Computed values

CoNiGa2 in P4/mmm by r2SCAN meta-GGA => reflectivity for light of wavelength 450 nm 43 %, reflectivity for light of wavelength 550 nm 44 %, reflectivity for light of wavelength 633 nm 46 %, reflectivity for light of wavelength 650 nm 47 %
La4IrPS2 in P2/m by r²SCAN+rVV10 => reflectivity for light of wavelength 450 nm 36 %, reflectivity for light of wavelength 550 nm 33 %, reflectivity for light of wavelength 633 nm 27 %, reflectivity for light of wavelength 650 nm 26 %
V6GeSi in Pm-3 by r2SCAN meta-GGA => reflectivity for light of wavelength 450 nm 59 %, reflectivity for light of wavelength 550 nm 59 %, reflectivity for light of wavelength 633 nm 60 %, reflectivity for light of wavelength 650 nm 59 %
Ca3Ni4Ga4 in I-43m by r2SCAN meta-GGA => reflectivity for light of wavelength 450 nm 48 %, reflectivity for light of wavelength 550 nm 50 %, reflectivity for light of wavelength 633 nm 51 %, reflectivity for light of wavelength 650 nm 50 %
Sr2AgAu4Al3 in P-4m2 by r2SCAN meta-GGA => reflectivity for light of wavelength 450 nm 68 %, reflectivity for light of wavelength 550 nm 72 %, reflectivity for light of wavelength 633 nm 76 %, reflectivity for light of wavelength 650 nm 76 %
Ba2Ni2Ge in R-3m by r²SCAN+rVV10 => reflectivity for light of wavelength 450 nm 45 %, reflectivity for light of wavelength 550 nm 44 %, reflectivity for light of wavelength 633 nm 45 %, reflectivity for light of wavelength 650 nm 47 %
Pd3Sn2Ge in P2_1/m by r2SCAN meta-GGA => reflectivity for light of wavelength 450 nm 59 %, reflectivity for light of wavelength 550 nm 65 %, reflectivity for light of wavelength 633 nm 65 %, reflectivity for light of wavelength 650 nm 65 %
Ba2SrPt2 in P4/mbm by r2SCAN meta-GGA => reflectivity for light of wavelength 450 nm 40 %, reflectivity for light of wavelength 550 nm 36 %, reflectivity for light of wavelength 633 nm 35 %, reflectivity for light of wavelength 650 nm 35 %